Calculations on Pd2Pt9Au [P4/mmm, no. 123] with r2SCAN meta-GGA yield an energy above the convex hull of 30 meV/atom, an atomization energy per atom of 5.23 eV per atom, a density of states at the Fermi level of 1.55 per eV per atom, a bare Sommerfeld coefficient of 43.8 mJ/(mol K²), a ρ of 19.49 g/cm³ and a formation enthalpy with spin-orbit coupling of -0.005 eV per atom.
With r²SCAN+rVV10, we obtain for Ga4BiSb2Te [I-42m, no. 121] an energy above the convex hull of 121 meV/atom, an atomization energy per atom of 2.93 eV per atom, a density of states at the Fermi level of 0.34 per eV per atom, a bare Sommerfeld coefficient of 6.40 mJ/(mol K²), a ρ of 5.82 g/cm³ and a formation enthalpy with spin-orbit coupling of -0.075 eV per atom.
With r2SCAN meta-GGA, we obtain for SrMg9Ga3 [C2/m, no. 12] an energy above the convex hull of 42 meV/atom, an atomization energy per atom of 2.12 eV per atom, a density of states at the Fermi level of 0.38 per eV per atom, a bare Sommerfeld coefficient of 11.6 mJ/(mol K²) and a ρ of 2.98 g/cm³.
Calculations on Ca2PdInO6 [P21/c, no. 14] with r2SCAN meta-GGA yield an energy above the convex hull of 85 meV/atom, an atomization energy per atom of 4.65 eV per atom, a density of states at the Fermi level of 0.47 per eV per atom, a bare Sommerfeld coefficient of 11.0 mJ/(mol K²) and a ρ of 5.42 g/cm³.
Calculations on SmPd3S4 [Pm-3n, no. 223] with r2SCAN meta-GGA yield an energy above the convex hull of 0.0 meV/atom, a density of states at the Fermi level of 0.43 per eV per atom, a bare Sommerfeld coefficient of 8.08 mJ/(mol K²) and a ρ of 6.58 g/cm³.
With r2SCAN meta-GGA, we obtain for BiHfIrO6 [P-31c] an energy above the convex hull of 107 meV/atom, an atomization energy per atom of 5.50 eV per atom, a density of states at the Fermi level of 0.27 per eV per atom, a bare Sommerfeld coefficient of 5.76 mJ/(mol K²), a ρ of 9.27 g/cm³ and a formation enthalpy with spin-orbit coupling of -1.815 eV per atom.
With r2SCAN meta-GGA, we obtain for Zr5Ir6In [Immm, no. 71] an energy above the convex hull of 73 meV/atom, an atomization energy per atom of 6.95 eV per atom, a density of states at the Fermi level of 0.62 per eV per atom, a bare Sommerfeld coefficient of 17.5 mJ/(mol K²), a ρ of 13.63 g/cm³ and a formation enthalpy with spin-orbit coupling of -0.803 eV per atom.
With r²SCAN+rVV10, we obtain for Ag2IrBr6 [P-31m, no. 162] an energy above the convex hull of 7 meV/atom, an atomization energy per atom of 2.91 eV per atom, a density of states at the Fermi level of 0.88 per eV per atom, a bare Sommerfeld coefficient of 18.63 mJ/(mol K²), a ρ of 6.13 g/cm³ and a formation enthalpy with spin-orbit coupling of -0.371 eV per atom.
Calculations on Y5Sb4S [I4/m, no. 87] with r²SCAN+rVV10 yield an energy above the convex hull of 23 meV/atom, an atomization energy per atom of 5.16 eV per atom, a density of states at the Fermi level of 0.21 per eV per atom, a bare Sommerfeld coefficient of 5.0 mJ/(mol K²), a ρ of 5.75 g/cm³ and a formation enthalpy with spin-orbit coupling of -1.564 eV per atom.
Calculations on AgIn5Ga2 [Cmcm, no. 63] with r2SCAN meta-GGA yield an energy above the convex hull of 79 meV/atom, an atomization energy per atom of 2.51 eV per atom, a density of states at the Fermi level of 0.40 per eV per atom, a bare Sommerfeld coefficient of 7.52 mJ/(mol K²) and a ρ of 7.29 g/cm³.
With r2SCAN meta-GGA, we obtain for Rh5Pt4 [I4/mmm, no. 139] an energy above the convex hull of 5 meV/atom, an atomization energy per atom of 5.57 eV per atom, a density of states at the Fermi level of 1.60 per eV per atom, a bare Sommerfeld coefficient of 34.02 mJ/(mol K²), a ρ of 16.58 g/cm³ and a formation enthalpy with spin-orbit coupling of -0.025 eV per atom.
With r2SCAN meta-GGA, we obtain for PdPtCuSn [I-4m2, no. 119] an energy above the convex hull of 38 meV/atom, an atomization energy per atom of 4.62 eV per atom, a density of states at the Fermi level of 0.32 per eV per atom, a bare Sommerfeld coefficient of 3.04 mJ/(mol K²), a ρ of 13.03 g/cm³ and a formation enthalpy with spin-orbit coupling of -0.364 eV per atom.
With r²SCAN+U, we obtain for Bi2CoPtO8 [Cmmm, no. 65] an energy above the convex hull of 84 meV/atom, a density of states at the Fermi level of 0.04 per eV per atom, a bare Sommerfeld coefficient of 1.1 mJ/(mol K²), a ρ of 9.06 g/cm³ and a formation enthalpy with spin-orbit coupling of -0.916 eV per atom.
With r2SCAN meta-GGA, we obtain for Sc7Cu2Te2 [Imm2, no. 44] an energy above the convex hull of 18 meV/atom, an atomization energy per atom of 4.28 eV per atom, a density of states at the Fermi level of 0.76 per eV per atom, a bare Sommerfeld coefficient of 19.7 mJ/(mol K²), a ρ of 4.76 g/cm³ and a formation enthalpy with spin-orbit coupling of -0.590 eV per atom.
Calculations on Sr2Zn2Bi3 [Cmcm, no. 63] with r²SCAN+rVV10 yield an energy above the convex hull of 88 meV/atom, an atomization energy per atom of 2.67 eV per atom, a density of states at the Fermi level of 0.17 per eV per atom, a bare Sommerfeld coefficient of 2.80 mJ/(mol K²), a ρ of 7.55 g/cm³ and a formation enthalpy with spin-orbit coupling of -0.524 eV per atom.
Calculations on MgNb3Se6 [P6322, no. 182] with r2SCAN meta-GGA yield an energy above the convex hull of 0.0 meV/atom, an atomization energy per atom of 4.76 eV per atom, a density of states at the Fermi level of 0.37 per eV per atom, a bare Sommerfeld coefficient of 8.8 mJ/(mol K²) and a ρ of 6.00 g/cm³.
With r2SCAN meta-GGA, we obtain for Ti4V2Mo [R-3m, no. 166] an energy above the convex hull of 28 meV/atom, an atomization energy per atom of 4.83 eV per atom, a density of states at the Fermi level of 0.66 per eV per atom, a bare Sommerfeld coefficient of 10.85 mJ/(mol K²) and a ρ of 5.77 g/cm³.
With r2SCAN meta-GGA, we obtain for La2Rh5P2 [P4/mmm, no. 123] an energy above the convex hull of 46 meV/atom, an atomization energy per atom of 5.66 eV per atom, a density of states at the Fermi level of 0.26 per eV per atom, a bare Sommerfeld coefficient of 5.40 mJ/(mol K²) and a ρ of 8.98 g/cm³.
Calculations on YIrPtSi2 [P4/nmm] with r2SCAN meta-GGA yield an energy above the convex hull of 0.0 meV/atom, an atomization energy per atom of 6.45 eV per atom, a density of states at the Fermi level of 0.28 per eV per atom, a bare Sommerfeld coefficient of 3.25 mJ/(mol K²), a ρ of 10.54 g/cm³ and a formation enthalpy with spin-orbit coupling of -1.189 eV per atom.
Calculations on ScMg2Pd3 [P4/mmm, no. 123] with r2SCAN meta-GGA yield an energy above the convex hull of 3 meV/atom, an atomization energy per atom of 4.08 eV per atom, a density of states at the Fermi level of 0.46 per eV per atom, a bare Sommerfeld coefficient of 6.54 mJ/(mol K²) and a ρ of 6.93 g/cm³.
Calculations on Y4ZnTe [Pnma] with r2SCAN meta-GGA yield an energy above the convex hull of 44 meV/atom, an atomization energy per atom of 4.00 eV per atom, a density of states at the Fermi level of 0.78 per eV per atom, a bare Sommerfeld coefficient of 11.04 mJ/(mol K²), a ρ of 5.54 g/cm³ and a formation enthalpy with spin-orbit coupling of -0.624 eV per atom.
With r2SCAN meta-GGA, we obtain for Y5Rh4Zn [P4/mmm, no. 123] an energy above the convex hull of 10 meV/atom, an atomization energy per atom of 5.16 eV per atom, a density of states at the Fermi level of 0.46 per eV per atom, a bare Sommerfeld coefficient of 10.9 mJ/(mol K²) and a ρ of 7.48 g/cm³.
With r2SCAN meta-GGA, we obtain for La3RuAl [P-1, no. 2] an energy above the convex hull of 89 meV/atom, an atomization energy per atom of 4.64 eV per atom, a density of states at the Fermi level of 0.60 per eV per atom, a bare Sommerfeld coefficient of 7.05 mJ/(mol K²) and a ρ of 6.28 g/cm³.
Calculations on Sc4AuSnO [Cmcm, no. 63] with r2SCAN meta-GGA yield an energy above the convex hull of 77 meV/atom, an atomization energy per atom of 5.09 eV per atom, a density of states at the Fermi level of 0.60 per eV per atom, a bare Sommerfeld coefficient of 9.94 mJ/(mol K²), a ρ of 6.26 g/cm³ and a formation enthalpy with spin-orbit coupling of -1.448 eV per atom.
Calculations on HfInBi2 [R-3m, no. 166] with r²SCAN+rVV10 yield an energy above the convex hull of 145 meV/atom, an atomization energy per atom of 3.65 eV per atom, a density of states at the Fermi level of 0.35 per eV per atom, a bare Sommerfeld coefficient of 3.28 mJ/(mol K²), a ρ of 10.46 g/cm³ and a formation enthalpy with spin-orbit coupling of -0.029 eV per atom.
With r2SCAN meta-GGA, we obtain for Sr2CaPd3As4 [P-4m2, no. 115] an energy above the convex hull of 100 meV/atom, an atomization energy per atom of 3.86 eV per atom, a density of states at the Fermi level of 0.39 per eV per atom, a bare Sommerfeld coefficient of 9.1 mJ/(mol K²) and a ρ of 6.34 g/cm³.
With r2SCAN meta-GGA, we obtain for PdAu6Sn [Amm2, no. 38] an energy above the convex hull of 53 meV/atom, an atomization energy per atom of 3.56 eV per atom, a density of states at the Fermi level of 0.35 per eV per atom, a bare Sommerfeld coefficient of 6.56 mJ/(mol K²), a ρ of 16.46 g/cm³ and a formation enthalpy with spin-orbit coupling of -0.070 eV per atom.
With r2SCAN meta-GGA, we obtain for Ni12IrPt3 [P4/mmm, no. 123] an energy above the convex hull of 10 meV/atom, an atomization energy per atom of 5.06 eV per atom, a density of states at the Fermi level of 1.26 per eV per atom, a bare Sommerfeld coefficient of 47.4 mJ/(mol K²), a ρ of 12.99 g/cm³ and a formation enthalpy with spin-orbit coupling of -0.060 eV per atom.
With r2SCAN meta-GGA, we obtain for ZrPd2Au [Pmmn, no. 59] an energy above the convex hull of 14 meV/atom, an atomization energy per atom of 5.07 eV per atom, a density of states at the Fermi level of 0.39 per eV per atom, a bare Sommerfeld coefficient of 3.68 mJ/(mol K²), a ρ of 12.4 g/cm³ and a formation enthalpy with spin-orbit coupling of -0.753 eV per atom.
With r2SCAN meta-GGA, we obtain for Ba2AuZn4Ga3 [P-4m2, no. 115] an energy above the convex hull of 57 meV/atom, an atomization energy per atom of 2.59 eV per atom, a density of states at the Fermi level of 0.39 per eV per atom, a bare Sommerfeld coefficient of 9.2 mJ/(mol K²), a ρ of 7.07 g/cm³ and a formation enthalpy with spin-orbit coupling of -0.403 eV per atom.
With r2SCAN meta-GGA, we obtain for Ni7Ge8 [P2/m, no. 10] an energy above the convex hull of 40 meV/atom, an atomization energy per atom of 4.45 eV per atom, a density of states at the Fermi level of 0.33 per eV per atom, a bare Sommerfeld coefficient of 11.7 mJ/(mol K²) and a ρ of 8.05 g/cm³.
Calculations on Ti3WIr2 [Cmmm, no. 65] with r2SCAN meta-GGA yield an energy above the convex hull of 0.0 meV/atom, an atomization energy per atom of 6.78 eV per atom, a density of states at the Fermi level of 0.34 per eV per atom, a bare Sommerfeld coefficient of 4.86 mJ/(mol K²), a ρ of 13.1 g/cm³ and a formation enthalpy with spin-orbit coupling of -0.728 eV per atom.